DFT results

With TM, we obtain for orthorhombic SrCu₃O₄ (Cmmm, no. 65) a net spin moment of 0.00 Bohr magnetons per atom. With r²SCAN, we obtain for tetragonal WMo₂Tc₃Al (P4/nmm, no. 129) a net spin moment of 0.00 Bohr magnetons per atom. With r²SCAN+U, we obtain for monoclinic SrCu(SeO₃)₂ (C2/c, no. 15) a net spin moment of 0.00 Bohr magnetons per atom. Calculations on monoclinic Cu₁₅Mg₈CoO₃₂ (C2/m, no. 12) with r²SCAN+U (remark: the magnetic order is undecided) yield a net spin moment of 0.04 Bohr magnetons per atom. With r²SCANh, we obtain for AgGaTeS (Cc) a net spin moment of 0.00 Bohr magnetons per atom. With r²SCAN, we obtain for LaPtN (P42/mmc) a net spin moment of 0.00 Bohr magnetons per atom. Calculations on rhombohedral YHf₂Co₉ (R3̄m, no. 166) with r²SCAN yield a net spin moment of 0.97 Bohr magnetons per atom. With HSE06, we obtain for U2BiSbTe2 (P21/m) (2 + 2 superlattice) a net spin moment of 0.98 Bohr magnetons per atom. With r²SCAN, we obtain for orthorhombic K₂BaCu(NO₂)₆ (Fmmm, no. 69) a net spin moment of 0.05 Bohr magnetons per atom. Calculations on monoclinic Li₃Fe(CO₃)(PO₄) (P2₁/m, no. 11) with r²SCAN+U yield a net spin moment of 0.00 Bohr magnetons per atom. With PBEsol, we obtain for CoPt7 (Fm-3m) (remark: doubtful) a net spin moment of 0.48 Bohr magnetons per atom. With r²SCAN+rVV10, we obtain for monoclinic CdAlGeAs₃ (P2₁, no. 4) a net spin moment of 0.00 Bohr magnetons per atom. Calculations on cubic Y₂₇CN₂₆ (Fm3̄m, no. 225) with r²SCANh (remark: the magnetic order is undecided) yield a net spin moment of 0.01 Bohr magnetons per atom. Calculations on cubic Ra₂MnPuO₆ (Fm3̄m, no. 225) with r²SCAN+U yield a net spin moment of 0.00 Bohr magnetons per atom. Calculations on tetragonal WNi₄ (I4/mmm, no. 139) with LDA (VWN) yield a net spin moment of 0.20 Bohr magnetons per atom. With PBEsol, we obtain for VSi2C3 (Cmc21) (on the lattice of MoSi2C3) a net spin moment of 0.15 Bohr magnetons per atom. Calculations on perovskite GdCrO₃ with r²SCAN+U yield a net spin moment of 0.00 Bohr magnetons per atom. With HSE06, we obtain for Fe2NiSn (P4/mmm) (on the lattice of Ir2NiSn) a net spin moment of 1.61 Bohr magnetons per atom. Calculations on LiCrW2O8 (C2/c) with r²SCAN+U yield a net spin moment of 0.00 Bohr magnetons per atom. Calculations on tetragonal Sc₆Co₂Ni₃Pt (I4mm, no. 107) with r²SCAN yield a net spin moment of 0.15 Bohr magnetons per atom. Calculations on anti-K2NiF4-type Ca₄P₂O with r²SCAN+rVV10 yield a net spin moment of 0.00 Bohr magnetons per atom. Calculations on trigonal NiTiAsO₆ (P3̄1c, no. 163) with r²SCAN+U yield a net spin moment of 0.00 Bohr magnetons per atom. With PBEsol+SOC, we obtain for hexagonal PrAuSn (P6₃mc, no. 186) a net spin moment of 0.69 Bohr magnetons per atom. With r²SCAN+rVV10, we obtain for In2SnSe4 (Cc) a net spin moment of 0.00 Bohr magnetons per atom. Calculations on monoclinic Ca₂ScIrO₆ (P2₁/c, no. 14) with r²SCAN yield a net spin moment of 0.20 Bohr magnetons per atom. Calculations on tetragonal HfMnHg₂ (P4/nmm, no. 129) with r²SCAN yield a net spin moment of 0.00 Bohr magnetons per atom. With r²SCAN+rVV10, we obtain for orthorhombic Rb₂CoMnS₄ (Fddd, no. 70) a net spin moment of 0.00 Bohr magnetons per atom. Calculations on zinc-blende BeTe with HSE06+D3 yield a net spin moment of 0.00 Bohr magnetons per atom. With r²SCAN, we obtain for monoclinic Na₃Hg₂RhO₆ (C2/m, no. 12) a net spin moment of 0.00 Bohr magnetons per atom. Calculations on orthorhombic Fe₆NiGe₆ (Immm, no. 71) with r²SCAN yield a net spin moment of 0.00 Bohr magnetons per atom. Calculations on cubic AuAs₂ (Pa3̄, no. 205) with r²SCAN yield a net spin moment of 0.00 Bohr magnetons per atom. With r²SCAN, we obtain for cubic Ca₃InO (Pm3̄m, no. 221) (remark: the magnetic order is undecided) a net spin moment of 0.06 Bohr magnetons per atom.